Calculated properties

PBE+D3(BJ) predicts that a 2D slab of Zn2PBr (bilayer, 180° twist, Br on top of Zn) has a bilayer binding energy of 0.287 J/m2.

PBE+D3(BJ) predicts that a sheet of GaS (two layers, parallel, S over a hollow) has a bilayer binding energy of 0.279 J/m2.

PET-OMat-S+D3(BJ) (machine-learned potential) predicts that a sheet of Sb2Se3 (two layers, turned 180°, Se over a deeper Se) has a bilayer binding energy of 0.356 J/m2.

PBE+D3(BJ) gives a 2D slab of GaInSSe (parallel-stacked bilayer, Se on top of In) a bilayer binding energy of 0.292 J/m2.

PBE+D3(BJ) predicts that a 2D slab of Bi2Se2Te (bilayer, 180° twist, Se on top of Te) has a bilayer binding energy of 0.383 J/m2.

PBE+D3(BJ) predicts that a 2D slab of PtSSe (parallel-stacked bilayer, S on top of Pt) has a bilayer binding energy of 0.436 J/m2.

PET-OMat-S+D3(BJ) (machine-learned potential) gives a sheet of WS2 (two layers, parallel, S over W) a bilayer binding energy of 0.495 J/m2.

rev-vdW-DF2 predicts that a 2D slab of platinum sulfide PtS2 (bilayer, 0° twist, S atop S) has a bilayer binding energy of 0.202 J/m2.

MACE-MPA-0+D3(BJ) (machine-learned potential) predicts that a 2D slab of indium gallium sulfide InGaS2 (bilayer, 180° twist, S on top of In) has a bilayer binding energy of 0.344 J/m2.

PET-OMat-S+D3(BJ) (machine-learned potential) predicts that a 2D slab of indium sulfide InS (bilayer, 180° twist, S on top of In) has a bilayer binding energy of 0.292 J/m2.

PBE+D3(BJ) predicts that a 2D slab of BiSbSTe2 (parallel-stacked bilayer, Te on top of S) has a bilayer binding energy of 0.223 J/m2.

PET-OMat-S+D3(BJ) (machine-learned potential) gives a sheet of SnZnTe2 (two layers, turned 180°, Te over a hollow) a bilayer binding energy of 0.392 J/m2.

PBE+D3(BJ) gives a 2D slab of indium selenide InSe (bilayer, 180° twist, Se on top of In) a bilayer binding energy of 0.293 J/m2.

optB88-vdW predicts that a sheet of ZrS2 (two layers, turned 180°, S over S) has a bilayer binding energy of 0.271 J/m2.

PET-OMAD-S+D3(BJ) (machine-learned potential) gives a 2D slab of calcium chloride CaCl2 (bilayer, 0° twist, Cl over deeper-lying Cl) a bilayer binding energy of 0.251 J/m2.

LDA gives a 2D slab of molybdenum selenide MoSe2 (bilayer, 0° twist, Se atop Se) a bilayer binding energy of 0.081 J/m2.

PBE+D3(BJ) predicts that a 2D slab of Bi2SSe2 (parallel-stacked bilayer, Se on top of Bi) has a bilayer binding energy of 0.339 J/m2.

rVV10 predicts that a 2D slab of GeBi2SeTe3 (bilayer, 180° twist, Se on top of Bi) has a bilayer binding energy of 0.398 J/m2.

rev-vdW-DF2 gives a sheet of Si3H (two layers, parallel, H over Si) a bilayer binding energy of 0.210 J/m2.

PET-MAD-S 1.6+D3(BJ) (machine-learned potential) predicts that a 2D slab of ScSbTe3 (bilayer, one layer rotated by 180°, Te over deeper-lying Te) has a bilayer binding energy of 0.388 J/m2.

r2SCAN+D3(BJ) gives a 2D slab of Bi2SeTe2 (parallel-stacked bilayer, Te on top of Se) a bilayer binding energy of 0.182 J/m2.

PBE+D3(BJ) gives a 2D slab of tin sulfide SnS2 (parallel-stacked bilayer, S on top of Sn) a bilayer binding energy of 0.283 J/m2.

PBE+D3(BJ) predicts that a 2D slab of indium sulfide In2S3 (bilayer, one layer rotated by 180°, S directly above S) has a bilayer binding energy of 0.204 J/m2.

PBE+D3(BJ) predicts that a 2D slab of MoSTe (bilayer, 180° twist, S on top of Mo) has a bilayer binding energy of 0.583 J/m2.